formula	symmetry	functional	unit cell volume [Å³]	number of atoms in the cell	volume per atom [Å³]
SnNbS₂	P6₃/mmc	r²SCAN	169.4	8	21.17